Ag2CO3 (P21/m), interstitial Cu, in equilibrium with the phases into which the crystal would decompose by r2SCAN with HSE06 band edges -> defect formation energy at mid-gap 1.88 eV
SrAgSF (P4/nmm, no. 129), silver vacancy defect, in the growth limit that most favours this defect by r2SCAN with HSE06 band edges (remark: The perfect crystal gains by a distortion that a defect or a carrier set off in another calculation, so it is probably unstable at 0 K, and these numbers are for the undistorted form) -> defect formation energy at mid-gap -0.21 eV
2H-MoS2 (P63/mmc, no. 194), substitutional phosphorus impurity at the sulfur site, in the growth limit that most favours this defect by r2SCAN+rVV10 with HSE06 band edges -> defect formation energy at mid-gap 0.65 eV
Cd4TeSe3 (Pmm2, no. 25), substitutional terbium impurity at the cadmium site, Wyckoff site 1b, x = 0, y = 0.5, z = 0.04, growth conditions minimizing the defect formation energy by r2SCAN+rVV10 with HSE06 band edges -> defect formation energy at mid-gap 0.58 eV
Rb2PdF6 (rubidium palladium fluoride) (Fm-3m, no. 225), lithium at an interstitial site, in the growth limit that most favours this defect by r2SCAN with HSE06 band edges (remark: further charges may be stable; Its formation energy is below zero at every Fermi level, so either the crystal takes up this defect in bulk, or a competing phase that would limit it isn't listed) -> defect formation energy at mid-gap -0.69 eV
OsSbSe (P21/c), I on Se's site, in the growth that favours it most by r2SCAN with HSE06 band edges -> defect formation energy at mid-gap 2.49 eV
emplectite (BiCuS2), native copper interstitial, in the growth limit that most favours this defect by r2SCAN+rVV10 with HSE06 band edges -> defect formation energy at mid-gap 0.64 eV
ZnAl10O16 (zinc aluminum oxide) (R3m, no. 160), substitutional chlorine impurity at the oxygen site, Wyckoff site 9b, x = 0.17, y = 0.83, z = 0.76, growth conditions minimizing the defect formation energy by r2SCAN with HSE06 band edges (remark: further charges may be stable) -> defect formation energy at mid-gap 2.30 eV
rock-salt LiH, copper at an interstitial site, in the growth limit that most favours this defect by r2SCAN with HSE06 band edges -> defect formation energy at mid-gap 1.18 eV
NaLaMgTeO6 (P21/m, no. 11), oxygen vacancy defect, Wyckoff site 2e at 0.81, 0.25, 0.99, growth conditions giving the lowest defect formation energy by r2SCAN with HSE06 band edges (remark: further charges may be stable; By its imaginary polar vibration the perfect crystal would distort at 0 K, and these numbers are for the undistorted form) -> defect formation energy at mid-gap 1.40 eV
SrSn3S4 (strontium tin sulfide) (Pm, no. 6), hydrogen at an interstitial site, in the growth limit that most favours this defect by r2SCAN+rVV10 with HSE06 band edges -> defect formation energy at mid-gap 1.73 eV
Mg3Al14O24 (Cm), F on O's site, site 2a at 0.27 0 0.63, in the growth that favours it most by r2SCAN with HSE06 band edges (remark: further charges may be stable) -> defect formation energy at mid-gap -0.81 eV
MgZn2(AsO4)2 (P21/c, no. 14), substitutional lithium impurity at the magnesium site, in the growth limit that most favours this defect by r2SCAN with HSE06 band edges (remark: further charges may be stable) -> defect formation energy at mid-gap 1.38 eV
In2SnO5 (indium tin oxide) (Cmcm, no. 63), substitutional thulium impurity at the indium site, in the growth limit that most favours this defect by r2SCAN with HSE06 band edges -> defect formation energy at mid-gap 0.18 eV
TlCd(NO2)3 (R3), interstitial H, in equilibrium with the phases into which the crystal would decompose by r2SCAN with HSE06 band edges -> defect formation energy at mid-gap 2.04 eV
HgCdTeSe (R3m, no. 160), substitutional indium impurity at the cadmium site, in the growth limit that most favours this defect by r2SCAN+rVV10 with HSE06 band edges -> defect formation energy at mid-gap -0.07 eV